DFT results

When CoSiP in #31 is calculated with r2SCAN, the shear modulus of elasticity is 68.9 GPa and the elastic modulus is 182 GPa.
When BaAlO(BO3) in #143 is calculated with r2SCAN, the shear modulus of elasticity is 24 GPa and the elastic modulus is 62 GPa.
We ran r2SCAN on CaYRh4Ge4 in #123 and found that its shear modulus of elasticity is 67 GPa and its elastic modulus is 171 GPa.
When BaScO(BO3) in P-6 is calculated with r2SCAN, the shear modulus of elasticity is 39.1 GPa and the elastic modulus is 104 GPa.
When SrIr2SiAs in #129 is calculated with r2SCAN, the shear modulus of elasticity is 71 GPa and the elastic modulus is 170 GPa.
We ran r²SCAN+rVV10 on RbTl3(CO3)Cl2 in #6 and found that its shear modulus of elasticity is 9 GPa and its elastic modulus is 25 GPa.
When epsilon-Ti2N in P42/mnm is calculated with PBE, the shear modulus of elasticity is 117.9 GPa and the elastic modulus is 296 GPa.
When ReNF in #14 is calculated with r2SCAN, the shear modulus of elasticity is 67 GPa and the elastic modulus is 178 GPa.